Experiment gives ZnSnP2 (I-42d) a bulk modulus of 69.4 GPa (chalcopyrite, 298 K). When chalcopyrite ZnSnP2 (I-42d) is calculated with r2SCAN, the compression modulus is 74 GPa. When orthorhombic VCu$_{2}$KSe$_{4}$ (Ama2) is calculated with r2SCAN, the maximum longitudinal piezoelectric coefficient e$_{33}$* is 0.53 C m⁻² and the magnitude of the hydrostatic piezoelectric coefficient d$_{h}$ is 3.0 pC/N. When tetragonal RuCo$_{2}$ScB (P4/mmm) is calculated with r2SCAN, the EFG tensor eigenvalue V$_{zz}$ for B is -0.10 ×10²¹ V/m², the electric field gradient asymmetry η at the boron nucleus is 0.00, the unsigned quadrupole coupling constant (QCC) of B is 0.098 MHz and the highest NQR transition frequency for B is 0.049 MHz. When tetragonal SnTaTi (I4/mmm) is calculated with r2SCAN, the density of states at the Fermi energy is 0.51 per eV per atom. We ran r2SCAN on Ca2ZnSi2 (C2/m) and found that its atomic volume is 22.2 Å³/atom. We ran r2SCAN on Li4TaNb3O12 (R3) (remark: signs depend on the cell's orientation) and found that its electronic term of the EO tensor element r$_{33}$ is 3.77 pm/V, its electronic term of the EO tensor element r$_{51}$ is 0.96 pm/V, its electronic term of the EO tensor element r$_{13}$ is 0.93 pm/V, its electronic term of the EO tensor element r$_{22}$ is -0.07 pm/V, its electronic term of the EO tensor element r$_{11}$ is 0.04 pm/V and its electronic term of the EO tensor element r$_{41}$ is 0.00 pm/V. We ran r2SCAN+rVV10 on glassy Si-O (7 at.% O, balance Si, mass density 2.329 g cm⁻³) (remark: a learned potential made the glass) and found that its calculated pressure is 0.8 GPa. When cubic TiMnBa$_{2}$O$_{6}$ (Fm$\bar{3}$m) is calculated with r2SCAN+U, the electron DOS effective mass is 6.8 m0, the effective density of states in the conduction band at 300 K is 4.4e+20 cm⁻³, the ΔE to next CB (same spin) is 0.00 eV, the hole effective mass m$_{h}$* is 2.1 m0, the DOS effective mass m*$_{DOS}$ (holes) is 6.8 m0 and the VB effective density of states at 300 K is 4.4e+20 cm⁻³. When monoclinic TaSnZrSe$_{4}$Te$_{2}$ (Cm) is calculated with PET-OMAD-S (machine-learned potential), the enthalpy of formation is -0.68 eV per atom. We ran PBEsol on YCuIn5 (P4/mmm) and found that its lowest zone-centre optic mode frequency (negative when imaginary) is 62.45 cm^-1. We ran r2SCAN on RuGe4P4 (P1) and found that its hole mass 13° off [1$\bar{1}$1] is 0.70 m0, its hole effective mass at 27° from the a* axis is 1.7 m0 and its hole mass 15° off [011] is 1.9 m0. When holes in orthorhombic Sn$_{3}$BaTe$_{4}$ (Cmmm) is calculated with r2SCAN + SOC (remark: The undoped crystal's own electrons and holes change the coefficient by 10 μV/K or more up to 10¹⁸ per cm³ at 600 K and up to 10¹⁹ at 900 K, and the second set's often at heavier doping and lower temperature too. Those values, of which some even have their sign reversed, hang on the gap, and on giving electrons and holes the same relaxation time. r2SCAN usually makes a gap too narrow. HSE06 gives these bands a gap of 0.41 eV), the thermopower at 600 K for a doping level of 1e+18 cm⁻³ is 292 uV/K, the thermopower at 600 K for a doping level of 1e+19 cm⁻³ is 245 uV/K, the thermopower at 600 K for a doping level of 1e+20 cm⁻³ is 180 uV/K and the thermopower at 600 K for a doping level of 1e+21 cm⁻³ is 88 uV/K. We ran r2SCAN on hexagonal NpHS (P$\bar{6}$m2) and found that its average volume of neptunium atoms by Bader partitioning is 19.3 Å³, its average volume of hydrogen atoms by Bader partitioning is 6.8 Å³ and its average volume of sulfur atoms by Bader partitioning is 23.7 Å³. When tetragonal CuZr$_{4}$As (P4/mcc) is calculated with r2SCAN, the average QTAIM charge of Zr is 0.75 e, the average QTAIM charge of Cu is -1.50 e and the average QTAIM charge of As is -1.49 e. We ran r2SCAN on CoNiSi4 (R-3m) and found that its one-dimensional r.m.s. amplitude of vibration of cobalt atoms at 298 K is 0.060 Å, its one-dimensional r.m.s. amplitude of vibration of nickel atoms at 298 K is 0.064 Å and its one-dimensional r.m.s. amplitude of vibration of silicon atoms at 298 K is 0.066 Å. We ran BEEF-vdW on cubic Cu$_{3}$AsS$_{4}$ (P$\bar{4}$3m) (under biaxial strain of -1.6% in the (001) plane) and found that its near-Fermi-level density of states (DOS, window half-width ≈ 0.2 eV) is 0.393 states/eV per atom, its E(ε) − E(0) is 2.415 meV per atom and its mean in-plane stress (negative in compression) is -1.225 GPa.